Calculations on TiY$_4$Si$_2$O$_9$F$_6$ (space group Cmcm) with r2SCAN shifted to the HSE06 gap yield a real part of the refractive index for E ∥ a at 589 nm of 1.76, a refractive index n$_b$ at 589 nm of 1.74 and a n$_c$(589 nm) of 1.75.
With DFT-r2SCAN, we obtain for Al$_{20}$V$_2$Y (space group Fd-3m) an avg. Bader charge (Y) of 1.48 e, an avg. Bader charge (V) of -0.41 e and an avg. Bader charge (Al) of -0.03 e.